Calculations on ordered HfS1.25Se0.75 (#6) with rVV10 yield a volume of the unit cell of 287.8 Å³, a number of atoms in the cell of 12 and a volume per atom of 23.98 Å³.
Calculations on MgSnO2 (#99) with r2SCAN+D3(BJ) yield a cell volume V of 69.14 Å³ and a number of atoms in the cell of 4.
Calculations on Hf4Se3S (C2) with PET-OMat-S (machine-learned potential) yield a cell volume V (16 atoms) of 302.3 Å³.
Calculations on TiV2Tc2Co (#65) with r2SCAN yield a unit cell volume (12 atoms) of 161.9 Å³ and a volume per atom of 13.49 Å³.
With PBEsol, we obtain for NaUF6 (#148) a unit cell volume (hexagonal axes, Z = 3) of 357.3 Å³.
With PBEsol, we obtain for ordered In0.5Ga0.5Se (#166) a volume of the unit cell (hexagonal axes) of 267.6 Å³ and a number of atoms in the cell of 12.
Calculations on Mg2Zn2STe2Se (#6) with PBEsol+D3(BJ) yield a unit cell volume of 208.7 Å³ and a number of formula units Z of 1.
Calculations on RhSn2 (#140) with r2SCAN yield a cell volume V of 236.6 Å³ and a number of formula units Z of 4.